At the r2SCAN level, CaO2 [Immm] shows a volume of the unit cell of 76.84 Å³, a number of atoms in the cell of 6 and a volume per atom of 12.81 Å³.
According to LAK, strontium tin oxide (Sr₂Sn₃O₈) [C2/m] has a volume of the unit cell of 395.4 Å³ and a number of atoms in the cell of 26.
According to LDA, CSi₅ [P3m1] has a volume of the unit cell of 97.78 Å³ and a number of atoms in the cell of 6.
According to PET-OMat-S (machine-learned potential), NaCl-type YAs has a volume of the unit cell (Z = 4) of 198.2 Å³.
At the r2SCAN level, LaMg2Ag2 [I4/mmm] shows a volume of the unit cell (10 atoms) of 239.0 Å³ and a volume per atom of 23.90 Å³.
At the SCAN level, galena (PbS) [Fm3̄m] shows a volume of the unit cell of 211.2 Å³ and a number of formula units Z of 4.
At the r2SCAN level, Co₄Ni₃Ag intermetallic [P4̄m2] shows a volume of the unit cell of 91.88 Å³, a number of formula units Z of 1 and a volume per atom of 11.48 Å³.
According to PET-OMAD-S (machine-learned potential), orthorhombic Ag₃Sn has a volume of the unit cell of 144.8 Å³ and a number of atoms in the cell of 8.